Within r2SCAN meta-GGA, Au3 Pd2 in P4/mmm, tetragonal is found to have a unit-cell volume of 165.6 Å³ and a number of formula units Z of 2.
InAl2Ga2PAs4 in Cm was studied in r2SCAN meta-GGA, where its unit-cell volume equals 466.7 Å³, its number of formula units Z equals 2 and its volume per atom equals 23.33 Å³.